Calculated properties

| Compound | Symmetry | Method | Heat capacity per unit mass at room temperature [kJ/(kg K)] |
|---|---|---|---|
| Mg3V2O8 | R-3m | r2SCAN | 0.776 |